r²SCAN+rVV10 run on Fm-3m MgO(100) on P3121 Te(10-10) finished: interface separation energy = 0.35 J m-2, shortest distance across the interface = 3.00 Å, interface dipole = -0.17 eV
r²SCAN+U run on Cr2 Na1 O8 Th1 (I-4m2) finished: magnitude of the Th quadrupole coupling constant = 2215 MHz, frequency of the uppermost Th NQR line = 665 MHz
r²SCAN+rVV10 with HSE06 band edges run on h-BN (P63/mmc), B vacancy finished: (+2/+1) thermodynamic transition level above the valence band edge = 0.12 eV, (+2/+1) thermodynamic transition level below the conduction band edge = 5.40 eV, (+1/0) thermodynamic transition level above the valence band edge = 1.23 eV, (+1/0) thermodynamic transition level below the conduction band edge = 4.29 eV, (0/-1) thermodynamic transition level above the valence band edge = 1.58 eV, (0/-1) thermodynamic transition level below the conduction band edge = 3.94 eV
r²SCAN with HSE06 band edges run on low carnegieite (NaAlSiO4), antisite aluminum on the silicon sublattice, Wyckoff site 4a, x = 0.22, y = 0.05, z = 0.37 finished: zero-phonon transition energy for electron capture by the q = 0 defect = 4.74 eV
r²SCAN+U run on Ag1 Ba1 Cu2 F8 (I-4) finished: n(F 2p) per atom summed over filled states = 5.7, occupied F 2p band center relative to the Fermi level = -3.28 eV
r²SCAN+rVV10 run on Cd1 Sc1 Te3 Tl1 (P2_1/m) finished: heat of formation = -0.8 eV atom⁻¹
r²SCAN+rVV10 run on As1 Au1 Se1 (Pca2_1) finished: effective mass of electrons in the layer plane = 0.30 m₀, electron density-of-states effective mass = 0.64 m₀, effective conduction band density of states (300 K) = 1.3e+19 cm⁻³, energy separation between the two lowest conduction bands = 0.23 eV, effective hole mass = 0.48 m₀, hole mass m_h along the layers = 0.61 m₀
r²SCAN run on Al1 Ir1 O4 (Cmmm), (010)-oriented surface, outermost layer O, subsurface AlIrO2 finished: half the trace of the surface stress tensor (tensile positive) = 2.4 N/m
r²SCAN run on ScMgRhGa (F-43m) finished: reflection dip wavelength λ_dip = 600 nm, reflectivity at the dip = 33 %
CAM-B3LYP run on MgCdZn3SSe4 (Cm) finished: elastic-constant Debye temperature T_D = 277.5 K
r²SCAN, from the Fermi surface run on ScGe3 (Pm-3m) finished: mean plasma energy ħω_p = 8.58 eV
r²SCAN run on Zr2Mn5AlB2 (P4/mbm) finished: magnitude of the Al quadrupole coupling constant = 2.49 MHz, frequency of the uppermost Al NQR line = 0.747 MHz, EFG V_zz (B) = -0.41 ×10²¹ V/m², B quadrupolar asymmetry parameter η_Q = 0.05, magnitude of the B quadrupole coupling constant = 0.402 MHz, frequency of the uppermost B NQR line = 0.201 MHz
r²SCAN shifted to the HSE06 gap run on Gd1 O6 Pt1 Sb1 (P312) finished: refractive index extrapolated to infinite wavelength = 2.09, high-frequency dielectric constant = 4.38, refractive index at a wavelength of 589 nm = 2.14, long-wavelength Δn = 0.116, optical birefringence at 589 nm = 0.128, Abbe number = 30
GGA-PBEsol run on La2Zn2AsSbO2 (P4mm), +1.6% biaxial strain in the (001) plane finished: lowest optical-branch frequency at the BZ center (negative for an imaginary mode) = 50.60 cm⁻¹
GGA-PBEsol run on B2 Cr1 Mo1 (Amm2) finished: near-Fermi-level density of states (DOS, window half-width ≈ 0.2 eV) = 0.583 states/eV per atom, mean Fermi velocity ⟨v_F⟩ = 4.112 10⁵ m/s
r²SCAN+rVV10 with HSE06 band edges run on Cd1 Mg2 Se3 (Cc), substitutional aluminum impurity at the magnesium site, 4a position (0, 0.08, 0), optimal growth conditions for forming this defect finished: midgap formation energy = -0.43 eV
r²SCAN with spin–orbit coupling run on Cd1 Cu2 I4 (P-42m) finished: bandgap (r2SCAN, SOC included) = 1.43 eV
r²SCAN run on Ca1 Co4 Ga8 (I4/mmm) finished: EFG V_zz (Ca) = 2.49 ×10²¹ V/m², Ca quadrupolar asymmetry parameter η_Q = 0.00, magnitude of the Ca quadrupole coupling constant = 2.46 MHz, frequency of the uppermost Ca NQR line = 0.527 MHz, EFG V_zz (Co) = 1.81 ×10²¹ V/m², Co quadrupolar asymmetry parameter η_Q = 0.14
r²SCAN+rVV10 run on Na3PtSb2 (Immm) finished: mean Na Bader volume = 10.3 Å³, mean Pt Bader volume = 30.1 Å³, mean Sb Bader volume = 43.8 Å³
r²SCAN run on Al4 Cu1 Pt3 Sr2 (P-4m2) finished: Young's modulus (Y) = 65.0 GPa, Poisson's coefficient ν = 0.39, mass per unit volume = 7.90 g/cm3, K = 98.1 GPa, ratio of bulk to shear moduli (K/G) = 4.20
r²SCAN+rVV10 with HSE06 band edges run on hexagonal Li3P(0001)/hexagonal MoTe2(0001) heterojunction finished: valence band discontinuity ΔE_v (positive if higher in the film) = 0.733 eV, conduction band discontinuity ΔE_c (positive if higher in the film) = 0.809 eV
r²SCAN+U+rVV10 run on Cu2CdTe3O8Cl2 (P2/c) finished: net magnetization = 0.0 μB per atom
the study of doping limits (r²SCAN, against HSE06's band edges) run on BaTe2O6 (Cmcm) finished: n-type pinning energy below the CBM = 0.71 eV, lowest Fermi level attainable by p-type doping, referenced to the VBM = 1.02 eV
r²SCAN+U, with HSE06's ε∞ run on Al2 O5 V1 (Cmcm) finished: highest zone-centre phonon wavenumber with the longitudinal-optical (LO) correction = 945 cm⁻¹